First-principles data

compound & space group & functional & SOC-included electronic gap at the HSE06 level [eV] & E_inv (HSE06, negative for inverted bands) [eV] & topologically nontrivial band gap calculated with HSE06 [eV] \\
\hline
cubic zinc platinum oxide ZnPt3O4 & P-43n & HSE06 with spin-orbit coupling & 0.11 & 0.22 & 0.00 \\